Calculated properties

## Au2 U1 (P6/mmm, hexagonal)
HSE06 hybrid DFT results
remark: not the ground state; doubtful: it relaxed to a cell whose proportions differ from the given one's by over 8%
conventional cell volume: 63.53 Å³
number of atoms in the cell: 3